DFT results

Calculations on NTi<sub>6</sub> in P-31m with GFN1-xTB (tight binding) yield a unit cell volume (Z = 1) of 109.5 Å³.

With GGA-PBEsol, we obtain for GeNiSi in P6<sub>3</sub>/mmc a unit cell volume (Z = 2) of 82.48 Å³.

With r2SCAN+rVV10, we obtain for F<sub>6</sub>NaSb in Fm-3m a unit cell volume of 563.8 Å³, a number of formula units Z of 4 and a volume per atom of 17.62 Å³.

Calculations on Bi<sub>2</sub>Sr<sub>2</sub>Te<sub>5</sub> in P-3m1 with rev-vdW-DF2 yield a unit cell volume of 322.7 Å³ and a number of formula units Z of 1.

Calculations on CaPbS2 in P4/nmm with r²SCAN yield a unit cell volume (8 atoms) of 200.6 Å³.

Calculations on Ir<sub>5</sub>Nb<sub>3</sub> in Amm2 with HSE06 yield a unit cell volume (Z = 2) of 242.7 Å³.

Calculations on ClY in R-3m with PBE+D3(BJ) yield a unit cell volume (hexagonal axes, Z = 6) of 328.5 Å³.

With r2SCAN+rVV10, we obtain for Al<sub>2</sub>CsIn<sub>2</sub>Sb<sub>3</sub>Te<sub>2</sub> in P-4m2 a unit cell volume of 343.1 Å³, a number of formula units Z of 1 and a volume per atom of 34.31 Å³.

Calculations on perovskite GaLuO<sub>3</sub> with HSE06 yield a unit cell volume of 214.0 Å³ and a number of formula units Z of 4.

With HSE06, we obtain for HLuOSe in P2<sub>1</sub>/m a unit cell volume (Z = 2) of 128.5 Å³.

With r²SCAN, we obtain for MgZn2-type TiZn<sub>2</sub> a unit cell volume (Z = 4) of 177.1 Å³.

Calculations on CV2 in P-3m1 with GFN1-xTB (tight binding) yield a unit cell volume of 32.44 Å³ and a number of atoms in the cell of 3.

With WC, we obtain for LaO<sub>2</sub>Rb in R-3m a unit cell volume (hexagonal axes) of 230.5 Å³ and a number of formula units Z of 3.

With vdW-DF-cx, we obtain for AuHf<sub>2</sub> in I4/mmm a unit cell volume of 119.0 Å³ and a number of atoms in the cell of 6.

With vdW-DF-cx, we obtain for NbPt2 in Immm a unit cell volume (Z = 2) of 93.83 Å³.

Calculations on Hg<sub>4</sub>MgS<sub>5</sub> in P3m1 with GGA-PBEsol yield a unit cell volume of 498.7 Å³ and a number of formula units Z of 2.